Computed values

trigonal KNaRuF6 (potassium sodium ruthenium fluoride) (No. 163) / r²SCAN / electron effective mass for density of states calculations: 15 m₀ / effective density of states in the conduction band at 300 K: 1.4e+21 cm⁻³ / spacing of the two lowest conduction bands in the spin channel of the CBM: 0.00 eV / absolute energy difference between the majority- and minority-spin conduction band edges: 1.91 eV / valence-band density-of-states effective mass: 16 m₀ / valence band effective density of states Nv at 300 K: 1.5e+21 cm⁻³
triclinic Hf2ON2 (No. 1) / r²SCAN / electron effective mass for density of states calculations: 0.64 m₀ / effective density of states in the conduction band at 300 K: 1.3e+19 cm⁻³ / E_CB2 − E_CB1: 0.68 eV / mh*: 2.0 m₀ / valence-band density-of-states effective mass: 3.1 m₀ / valence band effective density of states Nv at 300 K: 1.4e+20 cm⁻³
trigonal PbPtTeO6 (No. 163) / r²SCAN / electron effective mass for density of states calculations: 5.4 m₀ / effective density of states in the conduction band at 300 K: 3.1e+20 cm⁻³ / E_CB2 − E_CB1: 0.04 eV / mh*: 2.5 m₀ / valence-band density-of-states effective mass: 5.6 m₀ / valence band effective density of states Nv at 300 K: 3.3e+20 cm⁻³
Cs2AgP (Cmcm) / r²SCAN+rVV10 / electron effective mass for density of states calculations: 0.70 m₀ / effective density of states in the conduction band at 300 K: 1.5e+19 cm⁻³ / E_CB2 − E_CB1: 0.57 eV / mh*: 1.5 m₀ / valence-band density-of-states effective mass: 1.5 m₀ / valence band effective density of states Nv at 300 K: 4.4e+19 cm⁻³